First-principles data

- Pb4SBr6 (Cm): r2SCAN+rVV10 theoretical SOC-corrected minimum direct gap 2.20 eV
- hexagonal LaAu3(CN)6·3H2O (#193): r2SCAN+rVV10 theoretical SOC-corrected minimum direct gap 1.53 eV
- Cs3KTe2 (P-4m2): r2SCAN+rVV10 theoretical SOC-corrected minimum direct gap 1.97 eV
- monoclinic Tl2SnCl2F4 (#12): r2SCAN+rVV10 theoretical SOC-corrected minimum direct gap 3.97 eV
- orthorhombic cesium rubidium silver antimonide (CsRbAgSb) (#40): r2SCAN+rVV10 theoretical SOC-corrected minimum direct gap 1.48 eV
- monoclinic K6ICl5 (#12): r2SCAN+rVV10 theoretical SOC-corrected minimum direct gap 4.83 eV
- cubic potassium tin iodide (K6SnI8) (#225): r2SCAN+rVV10 theoretical SOC-corrected minimum direct gap 3.19 eV